Simulation summary

r²SCAN run on ordered CaGa0.5Al3.5 in No. 99 finished: average volume per atom = 21 Å^3/atom
r²SCAN+rVV10 run on rubidium thallium protactinium telluride (Rb2TlPaTe4) in No. 10 finished: mh* (8° from a*) = 0.43 m₀, hole effective mass along the b axis = 0.77 m₀, effective mass of holes at 8° to the c-axis = 3.3 m₀
HSE06 run on CsKGeS3 in No. 12 finished: calculated energy gap = 3.4 eV
HSE06 run on InGa6P5As2 in No. 160, uniaxial strain ∥ [11-20]: -2.25% finished: wavenumber of the lowest-lying optical phonon at the Brillouin zone centre (negative if imaginary) = 36.70 cm^-1
r²SCAN run on Ba2Ru2P2N in No. 12 finished: Ba 5d PDOS at EF (states/eV/Ba atom) = 0.25, Ru 4d PDOS at EF (states/eV/Ru atom) = 0.72, P 3p PDOS at EF (states/eV/P atom) = 0.23, N 2p PDOS at EF (states/eV/N atom) = 0.25
r²SCAN run on Mg4NiGa3 in Pmm2 finished: ε1 at 633 nm = -9.1, ε″(633 nm) = 26
r²SCAN+U run on Co2FeSnO6 in R3 finished: mean force-constant self-term for Co = 311 N/m, mean force-constant self-term for Fe = 235 N/m, mean force-constant self-term for Sn = 393 N/m, mean force-constant self-term for O = 221 N/m
PBEsol run on barium tin telluride (Ba2SnTe3) in No. 15 finished: average volume per atom = 39 Å^3/atom
r²SCAN run on V-Os compound V7Os in No. 139 finished: N(EF) including spin-orbit coupling = 1.03 per eV per atom, cohesive energy including spin-orbit coupling = 5.26 eV/atom
MACE-MPA-0 (machine-learned potential) run on Ta2WMo3N4 in P4mm finished: formation energy per atom = -0.6 eV/atom
r²SCAN with HSE06 band edges run on interface between HfN and β-Ga2O3(010) (remark: this method failed its lab check) finished: Ec − EF at the interface = 0.12 eV, EF − Ev at the interface = 4.07 eV
r²SCAN run on V-Mn-Ga compound VMn5Ga2 in No. 139 finished: density = 6.74 g/cm^3
r²SCAN run on Ba-Ir-Al compound BaIrAl2 in No. 160 finished: ε1 at 633 nm = -8.0, ε″(633 nm) = 10
r²SCAN run on ordered NaGaTe0.5Se1.5 in No. 5 finished: r2SCAN Eg w/o SOC = 2.32 eV
r²SCAN run on Sr-Rh compound SrRh3 in No. 166 finished: calculated energy gap = 0.0 eV
r²SCAN run on lithium scandium sulfide (LiScS2) in No. 166 finished: formation energy per atom = -2.0 eV/atom
r²SCAN run on ceria (ceric oxide) finished: specific heat capacity at room temperature = 0.370 kJ/(kg K)
r²SCAN run on strontium lanthanum oxide (SrLa2O4) in No. 62, at T = 300 K finished: cutoff frequency for 50% of the phonon heat transport in 100 nm grains = 71 cm^-1, cutoff frequency for 90% of the phonon heat transport in 100 nm grains = 258 cm^-1
r²SCAN shifted to the HSE06 gap run on Ca(OH)2 in C2/c finished: refractive index approximately perpendicular to (001) at a wavelength of 589 nm = 1.64, index of refraction along b at a wavelength of 589 nm = 1.64, refractive index at 589 nm in a direction 5° from the a axis = 1.65 [measured: Ca(OH)2 (portlandite, P-3m1): refractive index = 1.575 (at 589 nm, in the basal plane)]
r²SCAN run on yttrium rhodium phosphide (YRh5P2) in No. 71 finished: hyperbolic bandwidth = 0.00 eV, avg. Im ε_inter for λ from 800 to 2500 nm = 38
r²SCAN+rVV10 run on LaSbS in No. 129 finished: Sb quadrupolar coupling constant CQ (absolute value) = 550 MHz, highest Sb NQR frequency = 165 MHz, electric field gradient Vzz at S = -2.76 ×10²¹ V/m², asymmetry parameter η of the S EFG tensor = 0.00, S quadrupolar coupling constant CQ (absolute value) = 4.64 MHz, highest S NQR frequency = 2.32 MHz
HSE06 run on wurtzite GaN in P63mc, O on N's site next to interstitial F (remark: O_N–F_i(+2) can rearrange into a lower defect; shallow levels aren't counted) finished: highest stable charge state = 2 e
r²SCAN+rVV10 run on strontium cadmium bismuth arsenide (Sr2CdBiAs) in No. 36 finished: Cd–As nearest-neighbor distance = 2.79 angstrom, Cd–Bi nearest-neighbor distance = 2.90 angstrom, Sr–As nearest-neighbor distance = 3.17 angstrom
r²SCAN+rVV10 run on potassium sodium zirconium chloride (KNaZrCl6) in No. 163 finished: hole effective mass mh* in the (001) plane = 27 m₀, m*h,∥c = 7.2 m₀